With DFT-r2SCAN, we obtain for pucherite (BVO) a unit cell volume (24 atoms) of 319.2 Å³.